DFT results

PdRuO4 [Cmmm] (double counting: following, kelvin: 600) was studied in PBEsol+DMFT at 600 K, paramagnetic, where its PM-state E_gap (DMFT) equals 0.0 eV, its largest long-lived local moment along one axis in paramagnetic DMFT equals 1.4 Bohr magnetons and its largest equal-time local moment ⟨m_z²⟩^(1/2) from dynamical mean-field theory (DMFT) equals 2.01 Bohr magnetons. Within DFT-r2SCAN, PdSiSe3 [C2/m] is found to have an optical dielectric constant of 8.02.